Simulation summary

Ca8Rh2Ga [Cm] | r²SCAN | calculated band gap 0.00 eV